According to r2SCAN+SOC, trigonal TiNb2Si2C5 (space group P3m1) has a unit cell volume (10 atoms) of 124.0 Å³. At the PET-MAD-S 1.6 (machine-learned potential) level, tetragonal HfTi3O8 (space group I-42m) shows a unit cell volume of 245.1 Å³ and a number of atoms in the cell of 24. According to DFT (r2SCAN), Pb3Cd2S5 (space group C2/m) has a unit cell volume of 483.5 Å³ and a number of formula units Z of 2. At the DFT (PBEsol) level, Hg4STe3 (space group P-43m) shows a unit cell volume of 258.3 Å³ and a number of atoms in the cell of 8. At the DFT-LDA level, tetragonal ZnCuO2 (space group P4mm) (remark: doubtful: it relaxed to a cell whose proportions differ from the given one's by over 8%) shows a unit cell volume (4 atoms) of 39.30 Å³. According to DFT (PBEsol), orthorhombic KScPb2O6 (space group Amm2) has a unit cell volume (20 atoms) of 305.2 Å³ and a volume per atom of 15.26 Å³. At the DFT (PBEsol) level, rhombohedral Sc3AlSe3S3 (space group R3) shows a unit cell volume (hexagonal axes, Z = 3) of 635.9 Å³. According to DFT (PBE), monoclinic MnSO4 (space group Cc) has a unit cell volume (24 atoms) of 440.2 Å³. At the r2SCAN+rVV10 level, tetragonal InCuF2Cl2 (space group P4mm) shows a unit cell volume (6 atoms) of 97.50 Å³. According to hybrid DFT (HSE06), hexagonal CaS (space group P6_3/mmc) has a unit cell volume (Z = 2) of 113.1 Å³. At the DFT (PBEsol) level, monoclinic Mn2Fe3Pt3Ni4 (space group Pm) shows a unit cell volume of 146.5 Å³ and a number of atoms in the cell of 12. According to DFT (r2SCAN), tetragonal CdAg2TiS4 (space group I-4) has a unit cell volume (Z = 2) of 373.4 Å³. According to DFT (PBE), orthorhombic GaAl2As3 (space group Imm2) has a unit cell volume (Z = 2) of 282.9 Å³. At the DFT (PBEsol) level, monoclinic Rb6IBr5 (space group C2/m) shows a unit cell volume (Z = 2) of 845.5 Å³ and a volume per atom of 35.23 Å³. At the GAM level, monoclinic CdSnAsSb (space group Cm) shows a unit cell volume (8 atoms) of 278.7 Å³. According to DFT (PBE), orthorhombic Zn3Ge3As4F4 (space group Imm2) has a unit cell volume of 592.8 Å³, a number of formula units Z of 2 and a volume per atom of 21.17 Å³. According to DFT (r2SCAN), orthorhombic Zr2ZnIn3 (space group Cmmm) has a unit cell volume (12 atoms) of 250.0 Å³. According to DFT (r2SCAN), Ce10Co2Si5 (space group I422) has a unit cell volume (Z = 2) of 821.4 Å³. At the DFT (r2SCAN) level, trigonal BeCdHgSe3 (space group P3m1) shows a unit cell volume of 149.6 Å³, a number of formula units Z of 1 and a volume per atom of 24.94 Å³. According to DFT (PBEsol), Hf5Pt4Au (space group P4/mmm) has a unit cell volume of 180.8 Å³ and a number of formula units Z of 1. According to DFT (PBEsol), GaAs has a unit cell volume of 181.6 Å³ and a number of atoms in the cell of 8. According to PET-OMAD-S (machine-learned potential), orthorhombic Ga3NP2 (space group Imm2) has a unit cell volume of 200.8 Å³, a number of atoms in the cell of 12 and a volume per atom of 16.73 Å³. At the SevenNet-0 (machine-learned potential) level, ZrAlMo4N6 (space group P-3m1) shows a unit cell volume (Z = 1) of 124.2 Å³. At the SCAN+rVV10 level, SnPbSeTe (space group C2) shows a unit cell volume (16 atoms) of 496.6 Å³. At the hybrid DFT (HSE06) level, Fe2AlSi (space group P4/mmm) shows a unit cell volume (4 atoms) of 42.44 Å³. At the DFT (r2SCAN) level, alpha-NaVO3 (space group C2/c) shows a unit cell volume (40 atoms) of 554.0 Å³. At the rVV10 level, monoclinic C2H6Zn (space group P2_1/c) shows a unit cell volume of 345.2 Å³ and a number of formula units Z of 4. At the DFT (PBEsol) level, Pd3Hg (space group Pm-3m) shows a unit cell volume of 62.85 Å³, a number of formula units Z of 1 and a volume per atom of 15.71 Å³. At the DFT-LDA level, ZrS3 (space group P21/m) shows a unit cell volume of 155.7 Å³, a number of formula units Z of 2 and a volume per atom of 19.47 Å³. According to DFT (r2SCAN), Tl2MnSiTe4 (space group I-42m) has a unit cell volume (Z = 2) of 511.3 Å³. At the DFT (r2SCAN) level, monoclinic Li3Mn3Sb2 (space group Cm) shows a unit cell volume (16 atoms) of 271.4 Å³. At the DFT (r2SCAN) level, monoclinic Li3NbO4 (space group P2/c) shows a unit cell volume of 147.9 Å³ and a number of atoms in the cell of 16.